Simulation summary

Formula & Symmetry & Method & Remark & Result \\
\hline
LuBi3Mo4N12 & C2 & PET-OMAD-S (machine-learned potential) & - & unit cell volume (Z = 2) 602.2 Å³ \\
vacancy-ordered double perovskite Cs2MoCl6 & Fm-3m & DFT (PBE) & - & volume of the unit cell 1173 Å³; number of formula units Z 4 \\
Mo6CaS8 & R-3 & GFN1-xTB (tight binding) & - & cell volume (hexagonal axes, Z = 3) 797.0 Å³ \\
Ge3Si & P3m1 & r2SCAN meta-GGA & - & unit cell volume (8 atoms) 176.6 Å³ \\
RaBaNH & R-3m & r²SCAN+rVV10 & - & cell volume V (hexagonal axes) 590.2 Å³; number of formula units Z 6; volume per atom 24.59 Å³ \\
Co3MnF12 & C2/c & r²SCAN+U & - & conventional cell volume (Z = 4) 767.4 Å³ \\
FeCo2PtNi4 & P4mm & MACE-MPA-0 (machine-learned potential) & - & unit-cell volume 93.94 Å³; number of formula units Z 1 \\
HfW2AlN4 & P3m1 & HSE06 hybrid DFT & - & unit cell volume 95.53 Å³; number of formula units Z 1 \\
ZnAl & P4/nmm & r2SCAN meta-GGA & - & cell volume V (Z = 2) 60.56 Å³; volume per atom 15.14 Å³ \\
Ti3MoWAl & I4/mmm & PET-OMat-S (machine-learned potential) & - & cell volume V (Z = 4) 388.1 Å³ \\
2H-LiNbS2 & P63/mmc & DFT (PBE) & - & cell volume (Z = 2) 127.1 Å³ \\
SmBiW2O9 & Pnma & vdW-DF3-opt2 & - & unit cell volume 737.4 Å³; number of atoms in the cell 52 \\
Y3HfFe8 & R3m & r2SCAN meta-GGA & - & unit cell volume (hexagonal axes, Z = 3) 576.0 Å³; volume per atom 16.00 Å³ \\
Li2Ni2Ga3 & R3m & r2SCAN meta-GGA & - & cell volume (hexagonal axes, Z = 3) 262.9 Å³ \\
Sn5S2Te3 & Cm & DFT (PBEsol) & - & unit cell volume 556.9 Å³; number of formula units Z 2; volume per atom 27.85 Å³ \\
CoFeS4 & P2/m & r2SCAN meta-GGA & - & volume of the conventional unit cell (Z = 1) 83.58 Å³; volume per atom 13.93 Å³ \\
RuAsTe & P21/c & DFT (PBEsol) & - & volume of the unit cell (Z = 4) 233.3 Å³ \\
ZnS & P3m1 & HSE06 hybrid DFT & - & unit cell volume (Z = 10) 400.1 Å³ \\
Sn3Si5 & P3m1 & GFN1-xTB (tight binding) & - & unit cell volume 205.0 Å³; number of atoms in the cell 8 \\
Mg3Ru2In5 & I4132 & r2SCAN meta-GGA & - & conventional cell volume (80 atoms) 1888 Å³ \\
Sr2In2O5 & C2/m & r2SCAN meta-GGA & - & unit cell volume 266.4 Å³; number of atoms in the cell 18 \\
Cs2ThI6 & Fm-3m & HSE06 hybrid DFT & - & volume of the conventional unit cell 1857 Å³; number of formula units Z 4 \\
HfSe2 & I-42d & DFT (PBEsol) & doubtful: it relaxed to a cell whose proportions differ from the given one's by over 8% & unit cell volume (12 atoms) 371.8 Å³ \\
Sr3Pt2Ga3 & Cmcm & r2SCAN meta-GGA & - & unit cell volume (32 atoms) 793.9 Å³ \\
ZnVO3 & Cmcm & DFT (PBEsol) & - & volume of the unit cell (20 atoms) 276.4 Å³ \\
CsAgSe & P63/mmc & BEEF-vdW & - & unit cell volume 209.5 Å³; number of formula units Z 2 \\
In3PAs2 & Pmm2 & DFT (PBEsol) & - & volume of the conventional unit cell 326.9 Å³; number of atoms in the cell 12 \\
ReRh3 & P63/mmc & PET-OMAD-S (machine-learned potential) & - & volume of the conventional unit cell 109.2 Å³; number of atoms in the cell 8 \\
YMoN3 & Ama2 & r²SCAN+rVV10 & - & unit-cell volume (20 atoms) 289.6 Å³; volume per atom 14.48 Å³ \\
Y3MnAl3Ge2 & P-62m & MS2 & - & cell volume V 174.8 Å³; number of atoms in the cell 9 \\
Mo2Pd3 & Cmcm & DFT (PBE) & - & unit cell volume 304.5 Å³; number of formula units Z 4 \\
NbV4Si3 & I4/mcm & r2SCAN meta-GGA & - & volume of the conventional unit cell 434.8 Å³; number of atoms in the cell 32 \\